Computed values

DFT (PBEsol) gives KCaTa2O6 (Fm-3m) a Poisson's ratio (Hill average) of 0.283, a longitudinal speed of sound in a polycrystal of 6.986 km/s, a transverse speed of sound in a polycrystal of 3.845 km/s and an elastic Debye temperature of 547.2 K.